- Zn3Ti2O7 [Cmc21, orthorhombic], (100) surface: DFT (r2SCAN) surface IP 6.5 eV
- BaNdFe2O5 [P4/mmm, tetragonal]: r²SCAN+U (remark: 4f levels left out) energy above the convex hull 18 meV atom⁻¹, mass density 6.56 g/cm3, total magnetic moment μ_tot excluding 4f electrons 0.00 μB per formula unit
- CdZnS2 [I-42d, tetragonal], (102) surface, terminated by S over Cd2Zn2S2, from the bulk band edges: hybrid DFT (HSE06) surface IP 6.7 eV
- Y6Pt2Sn [Immm, orthorhombic]: DFT (r2SCAN) number of 4d electrons per yttrium atom in filled states 2.0, occupied Y 4d band center relative to the Fermi level -1.85 eV, number of 5d electrons per platinum atom in filled states 8.9, occupied Pt 5d band center relative to the Fermi level -3.87 eV, number of 5s electrons per tin atom in filled states 1.4, occupied Sn 5s band center relative to the Fermi level -7.78 eV
- CaPt2Ga [R-3m, rhombohedral]: DFT (r2SCAN) atomic volume 18 Å3/atom
- La2Rh3Ge5 [Ibam, orthorhombic]: DFT (r2SCAN) C44 73.2 GPa, C55 44.2 GPa, C66 69.3 GPa
- La3Se4 [R-3m]: rVV10 DOS near EF (about ±0.2 eV) 0.365 states/eV per atom, shear modulus (VRH average) 12.93 GPa, E_Hill 34.54 GPa, C11 72.84 GPa, C12 26.28 GPa, C13 22.41 GPa
- MgCrSi4O10 [P4/ncc, tetragonal]: r²SCAN+U atomic volume 12 Å3/atom
- CsK2Ag3P2 [R-3m]: hybrid DFT (HSE06) computed minimum direct band gap 1.61 eV, computed band gap in the presence of spin-orbit coupling 1.58 eV
- RaBrF [P4/nmm]: r²SCAN+rVV10 valence-band hole effective mass within the ab plane 2.6 mₑ, effective mass of holes in the c direction 4.4 mₑ
- Ru4As6BiP [Cm]: DFT (PBEsol) aggregate shear-wave velocity VS 3.442 km/s, Debye temperature from elastic constants 441.1 K
- SrCaMg2 [P4/mmm, tetragonal]: DFT (r2SCAN) (remark: metallic, and in good metals electrons carry most of the heat) B/G ratio 1.64, longitudinal sound velocity 4.44 km/s, transverse wave speed cT 2.58 km/s, average sound speed v_avg 2.86 km/s, Debye temperature 262 K, minimum lattice thermal conductivity 0.51 W m⁻¹ K⁻¹
- C11H7O3Re [P-1, triclinic]: r²SCAN+rVV10 shifted to the HSE06 gap refractive index in the long-wavelength limit 1.92, high-frequency dielectric constant ε∞ 3.70, index of refraction at 589 nm 1.98, optical birefringence (λ → ∞) 0.122, birefringence Δn at 589 nm 0.142, Abbe number Vd 22
- AgAuZn2 [P4/mmm, tetragonal]: DFT (r2SCAN) number of 4d electrons per silver atom in filled states 9.9, occupied Ag 4d band center relative to the Fermi level -5.45 eV, number of 5d electrons per gold atom in filled states 9.8, occupied Au 5d band center relative to the Fermi level -5.15 eV, number of 3d electrons per zinc atom in filled states 10, occupied Zn 3d band center relative to the Fermi level -7.90 eV
- C18H10O4 [P-1]: r²SCAN+rVV10 electron effective mass at 4° from [111] 0.65 mₑ, electron effective mass at 18° from [1−1−1] 3.0 mₑ, electron effective mass at 14° from [01−1] 14 mₑ
- Ag2CuPO4 [P4/nmm, tetragonal]: r²SCAN+rVV10 atomic volume 14 Å3/atom
- BaSnS3 [Pnma, orthorhombic]: DFT (PBEsol) atomic volume 24 Å3/atom
- AgCu2PSe4 [Pmn21, orthorhombic]: hybrid DFT (HSE06) computed band-gap energy 1.3 eV
- BaAu6Sn4 [P-6, hexagonal]: DFT (r2SCAN) interband ε2 at 0.5 eV 120, interband ε2 at 0.75 eV 77, interband ε2 at 1 eV 63, interband ε2 at 1.25 eV 45, interband ε2 at 1.5 eV 33, interband ε2 at 2 eV 19
- V5MoRu2 [I4/mmm]: DFT (r2SCAN) magnitude of the Ru quadrupole coupling constant 67.7 MHz, highest NQR transition frequency for Ru 20.3 MHz
- Fr2K6Te3Se [Fmm2]: SCAN (remark: doubtful: it includes the strain energy of another functional's geometry) enthalpy of formation -1.1 eV/atom
- Cu2ZnO4 [I41/a, tetragonal], +2.4% (001) biaxial strain: DFT (LDA) computed direct gap Eg,dir 0.378 eV
- lanthanum copper oxyselenide [P4/nmm, tetragonal], oxygen vacancy: r²SCAN with HSE06 band edges (remark: further charges may be stable) zero-phonon line for electron capture in charge state +2 1.78 eV, structural relaxation energy after a defect of charge +2 captures an electron 0.46 eV, mean energy of the phonons coupled to electron capture by a center of charge +2 34 meV, lower bound to the Huang-Rhys S factor for electron capture at a centre in charge state +2 13.7, classical CC-diagram barrier to nonradiative electron trapping by a defect of charge +2 0.93 eV, PL peak position for radiative electron capture by the +2 charge state 1.31 eV
- PdPt4Se8 [R-3m, rhombohedral]: DFT (r2SCAN) Fermi-level DOS projected onto Pd 4d orbitals (per eV per Pd atom) 0.48, Fermi-level DOS projected onto Pt 5d orbitals (per eV per Pt atom) 0.11, Fermi-level DOS projected onto Se 4p orbitals (per eV per Se atom) 0.12
- ZrCo2Cu [P4/mmm, tetragonal]: DFT (r2SCAN) Fermi-level DOS projected onto Zr 4d orbitals (per eV per Zr atom) 0.11, Fermi-level DOS projected onto Co 3d orbitals (per eV per Co atom) 0.66, Fermi-level DOS projected onto Cu 3d orbitals (per eV per Cu atom) 0.078
- K5VO4F2 [Amm2]: DFT (r2SCAN) computed band-gap energy 4.5 eV
- MgGa2SiN4 [I-42m, tetragonal], (100) surface, 11.4 Å slab: DFT (r2SCAN) mean NN distance 1.820 Å, z_max − z_min of the slab's atomic positions 11.03 Å, shortest interatomic distance 1.698 Å
- La6FeNiIn2 [I4mm, tetragonal]: DFT (r2SCAN) volume-specific absorption cross-section σ_abs/V of a small sphere in H₂O (400–700 nm) 18 μm²/μm³, volume-specific absorption cross-section σ_abs/V of a small sphere in H₂O (700–1350 nm) 6.1 μm²/μm³
- GdOs2Si2 [I4/mmm, tetragonal]: DFT (r2SCAN) local magnetic moment on Gd 7.09 μB
- ScNi2Si [P63/mmc, hexagonal]: HISS DOS near EF (about ±0.2 eV) 0.355 states/eV per atom
- SrBiO2Br [Cmcm, orthorhombic]: DFT (r2SCAN) shear modulus 22.3 GPa, modulus of elasticity in tension 57.0 GPa, Poisson ratio 0.28, mass density 6.38 g/cm3, bulk modulus 38.3 GPa, elastic anisotropy index Aᵁ 1.7
- MnPd2 [C2/m]: DFT (r2SCAN) shear modulus 59.4 GPa, modulus of elasticity in tension 158 GPa, Poisson ratio 0.33, mass density 9.96 g/cm3, bulk modulus 152 GPa, elastic anisotropy index Aᵁ 1.2